{"formula": "rock-salt cadmium oxide", "xc": "DFT-LDA", "cell volume V [Å³]": 101.7, "number of formula units Z": 4}
{"formula": "triclinic Ca₁₀O₂₅V₆", "sg": "P1", "xc": "r2SCAN meta-GGA", "unit-cell volume (41 atoms) [Å³]": 567.4}
{"formula": "monoclinic Cd₈S₅SeTe₂", "sg": "P2/m", "xc": "DFT (PBEsol)", "unit-cell volume [Å³]": 350.9, "number of formula units Z": 1, "volume per atom [Å³]": 21.93}
{"formula": "antifluorite magnesium silicide", "xc": "DFT (PBE)", "unit cell volume [Å³]": 257.3, "number of formula units Z": 4}
{"formula": "alpha-krypton difluoride", "xc": "r2SCAN+D3(BJ)", "remark": "doubtful", "unit cell volume [Å³]": 109.6, "number of formula units Z": 2, "volume per atom [Å³]": 18.26}
{"formula": "PbGe2SiO8", "sg": "P3", "xc": "DFT (PBE)", "volume of the unit cell (12 atoms) [Å³]": 232.5}
{"formula": "cubic LiLuPdSi", "sg": "F-43m", "xc": "r2SCAN meta-GGA", "volume of the conventional unit cell [Å³]": 253.8, "number of formula units Z": 4, "volume per atom [Å³]": 15.86}
{"formula": "ZrSnO3", "sg": "Pbam", "xc": "HSE06 hybrid DFT", "unit cell volume [Å³]": 572.4, "number of atoms in the cell": 40}
{"formula": "Ca4PBiCl2", "sg": "P2/m", "xc": "r2SCAN meta-GGA", "cell volume V [Å³]": 226.7, "number of atoms in the cell": 8}
{"formula": "hexagonal Pb₃Sc₅", "sg": "P6₃/mcm", "xc": "PBE+D3", "unit cell volume [Å³]": 376.6, "number of atoms in the cell": 16, "volume per atom [Å³]": 23.54}
{"formula": "triclinic CdO₂Zn", "sg": "P1", "xc": "DFT (PBEsol)", "cell volume [Å³]": 109.8, "number of formula units Z": 2}
{"formula": "orthorhombic Ca₅GeP₂", "sg": "Pnma", "xc": "r2SCAN meta-GGA", "conventional cell volume [Å³]": 858.2, "number of atoms in the cell": 32}
{"formula": "SrCa3Sn2O8", "sg": "Pm", "xc": "HSE06 hybrid DFT", "unit-cell volume [Å³]": 188.3, "number of formula units Z": 1}
{"formula": "Ga7Sn3", "sg": "C2/m", "xc": "PET-OMat-S (machine-learned potential)", "remark": "doubtful: it relaxed to a cell whose proportions differ from the given one's by over 8%", "volume of the unit cell (20 atoms) [Å³]": 444.3, "volume per atom [Å³]": 22.22}
{"formula": "tetragonal GaInS₂", "sg": "I4/mcm", "xc": "PET-OMAD-S (machine-learned potential)", "volume of the unit cell [Å³]": 354.3, "number of formula units Z": 4}
{"formula": "tetragonal GaMn₂Ta", "sg": "P4/mmm", "xc": "DFT (PBEsol)", "volume of the unit cell (4 atoms) [Å³]": 52.20, "volume per atom [Å³]": 13.05}
{"formula": "tetragonal AlCu₂GaS₄", "sg": "I-42m", "xc": "PET-OMAD-S (machine-learned potential)", "unit cell volume (16 atoms) [Å³]": 290.1}
{"formula": "w-boron nitride", "sg": "P6₃mc", "xc": "SCAN", "cell volume V (Z = 2) [Å³]": 23.46, "volume per atom [Å³]": 5.865}
{"formula": "monoclinic F₈MgO₂V₂", "sg": "C2/m", "xc": "HSE06+D3", "cell volume (Z = 2) [Å³]": 371.9}
{"formula": "MgAc2O4", "sg": "I4/mmm", "xc": "DFT-LDA", "volume of the unit cell [Å³]": 196.7, "number of atoms in the cell": 14}
{"formula": "rhombohedral BiCa₂IO₆", "sg": "R3", "xc": "GAM", "volume of the unit cell (hexagonal axes) [Å³]": 500.9, "number of atoms in the cell": 30, "volume per atom [Å³]": 16.70}
{"formula": "trigonal AlCu₂InSe₄", "sg": "P-3m1", "xc": "DFT (PBE)", "volume of the conventional unit cell [Å³]": 198.8, "number of formula units Z": 1, "volume per atom [Å³]": 24.85}
{"formula": "PtB", "sg": "C2/m", "xc": "HSE06 hybrid DFT", "cell volume V (8 atoms) [Å³]": 91.78}
{"formula": "tetragonal GaPTi₄", "sg": "P4/mcc", "xc": "r2SCAN meta-GGA", "unit cell volume [Å³]": 185.2, "number of atoms in the cell": 12}
{"formula": "trigonal AsIn₆N₄P", "sg": "P3m1", "xc": "SevenNet-0 (machine-learned potential)", "unit-cell volume [Å³]": 234.2, "number of formula units Z": 1}
{"formula": "monoclinic GaSbTe₃", "sg": "P2₁/m", "xc": "MACE-MPA-0 (machine-learned potential)", "unit cell volume (10 atoms) [Å³]": 327.9, "volume per atom [Å³]": 32.79}
{"formula": "rhombohedral CaMgSe₂", "sg": "R3m", "xc": "r2SCAN meta-GGA", "volume of the conventional unit cell (hexagonal axes) [Å³]": 367.2, "number of atoms in the cell": 12, "volume per atom [Å³]": 30.60}
{"formula": "rhombohedral CdHgTe₂", "sg": "R3m", "xc": "Stillinger-Weber (force field)", "conventional cell volume (hexagonal axes) [Å³]": 406.1, "number of formula units Z": 3, "volume per atom [Å³]": 33.84}
{"formula": "orthorhombic CdCu₂Se₄Si", "sg": "Aem2", "xc": "r2SCAN meta-GGA", "unit cell volume (32 atoms) [Å³]": 730.0, "volume per atom [Å³]": 22.81}
{"formula": "rhombohedral Mg₅O₁₂Te₃", "sg": "R3", "xc": "r2SCAN+rVV10", "unit cell volume (hexagonal axes) [Å³]": 752.4, "number of atoms in the cell": 60, "volume per atom [Å³]": 12.54}
{"formula": "ZnGeS2", "sg": "R3m", "xc": "DFT-LDA", "volume of the conventional unit cell (hexagonal axes) [Å³]": 238.1, "number of formula units Z": 3}
{"formula": "tetragonal CuRbSi₂", "sg": "P4₂/mmc", "xc": "HSE06 hybrid DFT", "remark": "doubtful: two programs disagree under PBEsol", "cell volume (8 atoms) [Å³]": 361.5}